First-principles data

formula & symmetry & case & functional & result \\
\hline
AcCl3 & P63/m, no. 176 & at 600 K & r2SCAN+rVV10 & lattice thermal conductivity 1.4 W/(m K); isotopically pure lattice thermal conductivity 1.4 W/(m K); lattice thermal conductivity in 100 nm grains 1.1 W/(m K); lattice thermal diffusivity 0.95 mm²/s; isochoric heat capacity 1.43 MJ/(m³ K); heat capacity weighted anharmonic linewidth percent of frequency 4.4 \\
NaHSeO4 & P21/c & - & DFT-r2SCAN & electronic permittivity 2.39; ionic permittivity 2.41; refractive index 1.55; birefringence 0.039; reflectance below the gap 0.046; electronic polarisability 6.85 Å³ per formula unit \\
As2O12S3 & P21/c, no. 14 & - & r2SCAN+rVV10 & electron mass (along b) 1.3 m_e; electron mass (at 23° from a) 2.8 m_e; electron mass (at 3° from [10−1]) 6.5 m_e \\
Ba4Bi4GeSn & Cm, no. 8 & -1.2% biaxial strain in the (010) plane & optPBE-vdW & volume 38.7 Å³ per atom \\
Ge4Ni & Pmm2, no. 25 & - & DFT-r2SCAN & volume 19.2 Å³ per atom \\
AuBa6IrPd2 & R3, no. 146 & - & DFT-r2SCAN & magnetisation 0.012 T; spin polarisation at Fermi level -32 % \\
MnIn5I7 & Cm & - & r2SCAN+U+rVV10 & electrons per atom (filled shells, Mn 3d) 5.2; band centre from the valence band top (filled shells, Mn 3d) -4.70 eV; electrons per atom (filled shells, In 5s) 1.8; band centre from the valence band top (filled shells, In 5s) -3.30 eV; electrons per atom (filled shells, In 5p) 1.1; electrons per atom (filled shells, I 5p) 5.3 \\
HfRu(100) on top of Cr2AlC(0001) & - & - & r2SCAN+rVV10 & work of separation 4.72 J/m²; shortest distance across 2.36 Å; contact potential -0.54 eV \\
Bi2Se3(0001) on top of CaCrO4(101), coincidence cell 2 & - & - & r2SCAN+rVV10 & work of separation 0.290 J/m²; shortest distance across 3.01 Å; interface dipole 0.0205 eV \\
FeCl2F & Pnna & - & r2SCAN+U & net magnetic moment 0.00 μB per atom \\
B2InO6Y(0001) surface & R-3, no. 148 & outermost layer half a plane of In, subsurface BO3 & DFT-r2SCAN & empty surface states below conduction bottom 1.09 eV; tensile surface stress averaged over directions -2.9 N/m \\
As4Cu3RhSr2 & P-4m2, no. 115 & - & DFT-r2SCAN & interband ε2 (0.5 eV) 94; interband ε2 (0.75 eV) 52; interband ε2 (1 eV) 29; interband ε2 (1.25 eV) 15; interband ε2 (1.5 eV) 9.7; interband ε2 (2 eV) 8.4 \\